DFT results

Compound & Space group & Method & max. abs. magnetic moment per Ni atom (within atomic spheres) [Bohr magnetons] & max. abs. magnetic moment per O atom (within atomic spheres) [Bohr magnetons] \\
\hline
Na3Ni3IO8 & R-3m & HSE06 & 1.70 & 0.14 \\